Al4CaLi (R-3m) | DFT-r2SCAN | cell volume per atom 19.8 Å^3/atom
Co3ScSnO8 (R-3m), no spin | r2SCAN+U | computed minimum direct band gap 2.32 eV
TlPr2CuO6 (P21/c) | DFT-r2SCAN | E_form -2.12 eV atom⁻¹
cubic perovskite caesium calcium fluoride, at 2 GPa | DFT (LDA) | computed energy band gap 7.44 eV